Simulation summary

Task: estimate the GGA-PBEsol result for Co3Ni2 (P4/mmm).
Answer: net moment per formula unit 6.28 μB